Calculated properties

Task: estimate the HSE result for a pair made of a substitutional W impurity at the Hf site and a substitutional Zr impurity at the Hf site in baddeleyite-type hafnium oxide.
Answer: total magnetic moment in charge state +2 0 μ_B, total magnetic moment in charge state +1 1 μ_B, total magnetic moment in charge state 0 2 μ_B and total magnetic moment in charge state -1 1 μ_B

Q: What does HSE give for C on Ga's site next to interstitial N in wurtzite GaN [P63mc]?
A: The total magnetic moment in charge state +3 is 1 μ_B, the total magnetic moment in charge state +2 is 0 μ_B, the total magnetic moment in charge state +1 is 1 μ_B and the total magnetic moment in charge state 0 is 0 μ_B.

Task: estimate the HSE result for Be on In's site next to interstitial H in zinc-blende InP [F-43m].
Answer: total magnetic moment in charge state 0 0 μ_B